Simulation summary

Within r²SCAN, TaFeB3 (Cmcm, orthorhombic) is found to have a unit-cell volume of 175.0 Å³, a number of atoms in the cell of 20 and a volume per atom of 8.750 Å³.

Within HSE06, β-bismuth orthoniobate is found to have a cell volume V of 331.2 Å³ and a number of atoms in the cell of 24.

ordered ScSe0.5Te0.5 (P63/mmc, hexagonal) was studied in MACE-MPA-0 (machine-learned potential), where its volume of the conventional unit cell (8 atoms) equals 186.0 Å³.

Within GGA-PBEsol, ordered Zr0.2Ti0.8N (I4/m, tetragonal) is found to have a volume of the unit cell of 197.1 Å³ and a number of atoms in the cell of 20.

NaSrP (P-62m, hexagonal) was studied in r²SCAN, where its unit cell volume (Z = 3) equals 228.2 Å³.

Within r²SCAN, double perovskite barium lutetium tantalate is found to have a unit cell volume (40 atoms) of 589.6 Å³.

Within PET-OMAD-S (machine-learned potential), bcc elemental antimony is found to have a volume of the conventional unit cell of 51.88 Å³, a number of atoms in the cell of 2 and a volume per atom of 25.94 Å³.

Na2CaBr4 (I4/mmm, tetragonal) was studied in LAK, where its cell volume equals 484.0 Å³, its number of atoms in the cell equals 14 and its volume per atom equals 34.57 Å³.

Sn3Ge3N8 (Pm) was studied in SevenNet-l3i5+D3(BJ) (machine-learned potential), where its cell volume V (14 atoms) equals 204.6 Å³.

Na2AgAcCl6 (R3, rhombohedral) was studied in r²SCAN+rVV10, where its unit-cell volume (hexagonal axes, 30 atoms) equals 804.9 Å³.

Within SevenNet-l3i5 (machine-learned potential), ZrS (P4/nmm) is found to have a conventional cell volume (4 atoms) of 72.58 Å³.

Mg2Cu3Zn (P-3m1, trigonal) was studied in r²SCAN+rVV10, where its unit cell volume (Z = 1) equals 83.28 Å³ and its volume per atom equals 13.88 Å³.